According to r2SCAN, Sc6GeSb2Te3 (C2/m) has a quadrupole coupling size (Sb) of 10.0 MHz and a highest NQR line (Sb) of 2.92 MHz.

At the r²SCAN+U level, Mg30MnVO32 (P4/mmm) shows a quadrupole coupling size (V) of 0.315 MHz and a highest NQR line (V) of 0.067 MHz.

At the r²SCAN+U level, Na2Co(SeO4)2·2H2O (P-1) shows a quadrupole coupling size (Co) of 102 MHz, a highest NQR line (Co) of 20.4 MHz, a field gradient Vzz (Se) of -3.08 ×10²¹ V/m² and a field gradient's asymmetry (Se) of 0.25.

According to r2SCAN, erbium hydroxide (P63/m) has a quadrupole coupling size (H) of 0.311 MHz and a highest NQR line (H) of 0.234 MHz.